Mn4KP3 (P4/mmm) was studied in DFT-r2SCAN, where its net moment per formula unit equals 0.00 μB.

Within DFT-r2SCAN, Ru3Mg2O8 (C2/m) (remark: the magnetic order is undecided) is found to have a net moment per formula unit of 4.00 μB.

AgIn24As7Se24 (P1) was studied in r2SCAN+rVV10, where its net moment per formula unit equals 0.00 μB.

Within DFT-r2SCAN, ZnLa2As4 (I-4m2) is found to have a net moment per formula unit of 0.00 μB.

V2GdK2RbO8 (P-3m1) was studied in r2SCAN+U (remark: the magnetic order is undecided), where its net moment per formula unit equals 7.0 μB.

Within r2SCAN+D4, NbSe2 (niobium diselenide) (P-3m1) is found to have a net moment per formula unit of 0.0 μB.

MnFeCo6 (P4/mmm) was studied in WC, where its net moment per formula unit equals 6.07 μB.

Within mBEEF, CuNi3Co3 (P6_3/m) is found to have a net moment per formula unit of 7.78 μB.